Compound; Space group; System; Functional; DMFT gap in the paramagnetic phase [eV]; Mass enhancement m*/m from DFT+DMFT; Coefficient of the T-linear electronic heat capacity per formula unit in DMFT [mJ/(mol K²)]; Largest PM-state long-lived site magnetic moment along one axis calculated with DMFT [μ_B]; Maximum root-mean-square z component of the instantaneous local moment in DMFT [μ_B]
FeZn3; Pm-3m; u: 6.4, j: 0.41, double counting: fixed, kelvin: 600; PBEsol+DMFT at 600 K with U = 6.4 eV, J = 0.41 eV and a fixed double counting, paramagnetic; 0.0; 1.9; 13.9; 0.7; 1.66
Co2Pd2Be; I4/mmm; double counting: fixed, kelvin: 600; PBEsol+DMFT at 600 K with a fixed double counting, paramagnetic; 0.0; 2.3; 58.9; 0.9; 1.60